Computed values

Task: estimate the r2SCAN meta-GGA result for Nb3P (space group I-4, No. 82).
Answer: mean Bader charge (Nb) 0.57 e and mean Bader charge (P) -1.71 e

Q: What does r2SCAN meta-GGA give for K3(S2O7)(HSO4) (space group P21/c)?
A: The mean Bader charge (K) is 0.91 e, the mean Bader charge (H) is 0.68 e, the mean Bader charge (S) is 3.99 e and the mean Bader charge (O) is -1.40 e.

Q: What does r2SCAN meta-GGA give for Ga2Zn6Mn (space group C2/m, No. 12)?
A: The mean Bader charge (Mn) is 0.46 e, the mean Bader charge (Zn) is -0.01 e and the mean Bader charge (Ga) is -0.18 e.

Q: What does r²SCAN+rVV10 give for K6Na3AlSb4 (space group P63/mmc)?
A: The mean Bader charge (K) is 0.73 e, the mean Bader charge (Na) is 0.78 e, the mean Bader charge (Al) is 1.46 e and the mean Bader charge (Sb) is -2.04 e.

Task: estimate the r2SCAN meta-GGA result for Th2BeBaN4 (space group Cmcm, No. 63).
Answer: mean Bader charge (Ba) 1.40 e, mean Bader charge (Be) 1.68 e, mean Bader charge (Th) 2.38 e and mean Bader charge (N) -1.96 e

Q: What does r²SCAN+rVV10 give for Ag4Te2SeS5 (space group Amm2)?
A: The mean Bader charge (Ag) is 0.43 e, the mean Bader charge (Te) is 0.95 e, the mean Bader charge (Se) is -0.47 e and the mean Bader charge (S) is -0.63 e.

Q: What does r2SCAN meta-GGA give for Zn2Au2Ag (space group C2/m, No. 12)?
A: The mean Bader charge (Ag) is 0.05 e, the mean Bader charge (Au) is -0.55 e and the mean Bader charge (Zn) is 0.53 e.

Q: What does r2SCAN meta-GGA give for CuPt2B2 (space group I4/mmm, No. 139)?
A: The mean Bader charge (Pt) is -0.75 e, the mean Bader charge (Cu) is 0.22 e and the mean Bader charge (B) is 0.64 e.

Task: estimate the r²SCAN+rVV10 result for RuY6Br10 (space group P-1, No. 2).
Answer: mean Bader charge (Y) 1.77 e, mean Bader charge (Ru) -2.94 e and mean Bader charge (Br) -0.77 e

Task: estimate the r2SCAN meta-GGA result for Al2PdY6 (space group P42/mnm, No. 136).
Answer: mean Bader charge (Y) 1.11 e, mean Bader charge (Pd) -2.14 e and mean Bader charge (Al) -2.27 e

Task: estimate the r2SCAN meta-GGA result for AgSeF5 (space group Cc, No. 9).
Answer: mean Bader charge (Ag) 0.85 e, mean Bader charge (Se) 2.42 e and mean Bader charge (F) -0.65 e

Q: What does r²SCAN+U give for VK2F5 (space group Immm, No. 71)?
A: The mean Bader charge (K) is 0.90 e, the mean Bader charge (V) is 2.12 e and the mean Bader charge (F) is -0.79 e.

Q: What does r²SCAN+rVV10 give for C36H30Ge2O2 (space group P-1, No. 2)?
A: The mean Bader charge (Ge) is 1.79 e, the mean Bader charge (H) is 0.05 e, the mean Bader charge (C) is -0.11 e and the mean Bader charge (O) is -0.67 e.

Q: What does r2SCAN meta-GGA give for RuMg2La (space group Pnma, No. 62)?
A: The mean Bader charge (La) is 0.96 e, the mean Bader charge (Mg) is 1.28 e and the mean Bader charge (Ru) is -3.52 e.

Q: What does r2SCAN meta-GGA give for AlCuNiHf (space group P63mc, No. 186)?
A: The mean Bader charge (Hf) is 1.63 e, the mean Bader charge (Ni) is -1.86 e, the mean Bader charge (Cu) is -1.29 e and the mean Bader charge (Al) is 1.52 e.

Task: estimate the r2SCAN meta-GGA result for GaHoO3 (space group Pnma, No. 62).
Answer: mean Bader charge (Ho) 2.20 e, mean Bader charge (Ga) 1.99 e and mean Bader charge (O) -1.40 e